{"compound": "MgZr3Fe8", "space_group": "R3m", "method": "r²SCAN+SOC", "total spin magnetisation (μ₀M_spin) [T]": 0.96}
{"compound": "cesium copper chromium sulfide Cs₂Cu₂CrS₄", "space_group": "P4₂/mcm", "method": "r²SCAN+SOC", "total spin magnetisation (μ₀M_spin) [T]": 0.11}
{"compound": "ScTi₃Co₄ intermetallic", "space_group": "P4/mmm", "method": "r²SCAN+SOC", "total spin magnetisation (μ₀M_spin) [T]": 0.30}
{"compound": "MnCoNi₁₄ intermetallic", "space_group": "Amm2", "method": "r²SCAN+SOC", "total spin magnetisation (μ₀M_spin) [T]": 1.08}